Simulation summary

rhombohedral CaSrNBr (space group R-3m, rhombohedral) by DFT (LDA) → unit-cell volume (hexagonal axes, Z = 6) 503.1 Å³
Nb3TaCo4Si4 (space group Pmm2) by PET-OMat-S (machine-learned potential) → unit-cell volume 165.8 Å³, number of formula units Z 1, volume per atom 13.81 Å³
B2 InLa by BEEF-vdW → unit-cell volume (2 atoms) 63.16 Å³
anti-K2NiF4-type K4OBr2 by DFT-r2SCAN → unit-cell volume (14 atoms) 437.6 Å³
L12 Pt3Fe (space group Pm-3m) by DFT-PBEsol → unit-cell volume 57.35 Å³, number of atoms in the cell 4, volume per atom 14.34 Å³
hexagonal Zn3Pt2Sr (space group P6/mmm, hexagonal) by DFT-r2SCAN → unit-cell volume (Z = 1) 110.1 Å³
orthorhombic Sn2FeSr3Sb (space group Cmce, orthorhombic) by DFT-PBE → unit-cell volume (Z = 8) 1891 Å³
tetragonal NiNbSrAs2 (space group I-4m2, tetragonal) by PET-OMat-S (machine-learned potential) → unit-cell volume 210.5 Å³, number of formula units Z 2, volume per atom 21.05 Å³